DFT results

HSE06 hybrid DFT gives cubic cadmium peroxide [Pa-3] a conventional cell volume (12 atoms) of 151.8 Å³.
MACE-MPA-0 (machine-learned potential) gives K3CeSb2S8 [P2_1/c] a unit cell volume (Z = 4) of 1749 Å³ and a volume per atom of 31.24 Å³.
BEEF-vdW gives L21 Mn2CrAl [Fm-3m] a unit-cell volume of 189.8 Å³ and a number of formula units Z of 4.
r2SCAN meta-GGA predicts that SmRh2 [Fd-3m] has a volume of the unit cell (24 atoms) of 431.0 Å³.
r²SCAN+rVV10 predicts that CaBe2N2 [I4/mcm] has a conventional cell volume (20 atoms) of 207.6 Å³ and a volume per atom of 10.38 Å³.
DFT (PBE) gives Nb3Te4 [P6_3/m] a conventional cell volume (Z = 2) of 370.8 Å³.
DFT (PBEsol) gives PbSiCSn [Pmm2] a unit cell volume of 169.2 Å³ and a number of atoms in the cell of 8.
r2SCAN meta-GGA predicts that CrVO3 [R-3] has a conventional cell volume (hexagonal axes, Z = 6) of 293.7 Å³.